Simulation summary

- MgZn2O3 (C2221): AM05 unit cell volume 287.3 Å³, number of atoms in the cell 24
- Zr2TiO6 (#164): GGA-PBE unit cell volume (Z = 1) 95.46 Å³, volume per atom 10.61 Å³
- ZnMn2F6 (P42/mnm): r²SCAN+U unit cell volume 227.2 Å³, number of atoms in the cell 18
- MgIn2S3 (P-3m1): TM unit cell volume (6 atoms) 123.2 Å³, volume per atom 20.54 Å³